First-principles data

r²SCAN+rVV10 gives NbTeSe (space group P3m1) an absorption of a small sphere in water (400 to 700 nm) of 16 μm²/μm³ and an absorption of a small sphere in water (700 to 1350 nm) of 7.1 μm²/μm³.
r²SCAN+rVV10 predicts that La2MgN (space group R3m) has an absorption of a small sphere in water (400 to 700 nm) of 37 μm²/μm³ and an absorption of a small sphere in water (700 to 1350 nm) of 5.5 μm²/μm³.
r²SCAN gives PtPd12Mg3 (space group P4/mmm) an absorption of a small sphere in water (400 to 700 nm) of 17 μm²/μm³ and an absorption of a small sphere in water (700 to 1350 nm) of 3.5 μm²/μm³.
r²SCAN predicts that Al2ZnSc3 (space group P4/mmm) has an absorption of a small sphere in water (400 to 700 nm) of 15 μm²/μm³ and an absorption of a small sphere in water (700 to 1350 nm) of 3.4 μm²/μm³.
r²SCAN predicts that Pd4SbP (space group Cmc21) has an absorption of a small sphere in water (400 to 700 nm) of 18 μm²/μm³ and an absorption of a small sphere in water (700 to 1350 nm) of 5.0 μm²/μm³.
r²SCAN+rVV10 gives Sr2PtGa (space group R3m) an absorption of a small sphere in water (400 to 700 nm) of 43 μm²/μm³ and an absorption of a small sphere in water (700 to 1350 nm) of 12 μm²/μm³.
r²SCAN predicts that TiZr8 (space group I4/mmm) has an absorption of a small sphere in water (400 to 700 nm) of 15 μm²/μm³ and an absorption of a small sphere in water (700 to 1350 nm) of 4.7 μm²/μm³.
r²SCAN gives Hf2Ni2Ir4B (space group I4/mmm) an absorption of a small sphere in water (400 to 700 nm) of 8.5 μm²/μm³ and an absorption of a small sphere in water (700 to 1350 nm) of 3.8 μm²/μm³.
r²SCAN predicts that Cu4ScP2 (space group R-3m) has an absorption of a small sphere in water (400 to 700 nm) of 14 μm²/μm³ and an absorption of a small sphere in water (700 to 1350 nm) of 4.0 μm²/μm³.
r²SCAN gives PtPd6Ca3B2 (space group R-3m) an absorption of a small sphere in water (400 to 700 nm) of 22 μm²/μm³ and an absorption of a small sphere in water (700 to 1350 nm) of 4.7 μm²/μm³.
r²SCAN gives Zn2La8Ge (space group C2/m) an absorption of a small sphere in water (400 to 700 nm) of 16 μm²/μm³ and an absorption of a small sphere in water (700 to 1350 nm) of 3.8 μm²/μm³.
r²SCAN gives Zr5Ge3O (space group P63/mcm) an absorption of a small sphere in water (400 to 700 nm) of 12 μm²/μm³ and an absorption of a small sphere in water (700 to 1350 nm) of 6.2 μm²/μm³.